DFT results

Crystal  Space group  Theory  Result
monoclinic LaIr2Al3  C2/m  DFT-r2SCAN  interband contribution to ε2 at 3 eV 12; interband contribution to ε2 at 5 eV 7.8
monoclinic CuAg8  C2/m  DFT-r2SCAN  interband contribution to ε2 at 3 eV 1.6; interband contribution to ε2 at 5 eV 4.0
tetragonal SrLa2In9  P4/mmm  DFT-r2SCAN  interband contribution to ε2 at 3 eV 6.2; interband contribution to ε2 at 5 eV 5.8
trigonal Sc2MgCu3  P-3m1  DFT-r2SCAN  interband contribution to ε2 at 0.5 eV 117; interband contribution to ε2 at 0.75 eV 37; interband contribution to ε2 at 1 eV 16; interband contribution to ε2 at 1.25 eV 11; interband contribution to ε2 at 1.5 eV 8.9; interband contribution to ε2 at 2 eV 7.1
tetragonal CuMnS2  P-4m2  DFT-r2SCAN  interband contribution to ε2 at 3 eV 5.8; interband contribution to ε2 at 5 eV 2.1
YScS  P3m1  DFT-r2SCAN  interband contribution to ε2 at 3 eV 8.0; interband contribution to ε2 at 5 eV 6.1
trigonal LaMgPd2Ge2  P-3m1  DFT-r2SCAN  interband contribution to ε2 at 3 eV 8.6; interband contribution to ε2 at 5 eV 7.6
tetragonal SrNiAs  I41md  DFT-r2SCAN  interband contribution to ε2 at 0.5 eV 16; interband contribution to ε2 at 0.75 eV 13; interband contribution to ε2 at 1 eV 11; interband contribution to ε2 at 1.25 eV 16; interband contribution to ε2 at 1.5 eV 17; interband contribution to ε2 at 2 eV 8.0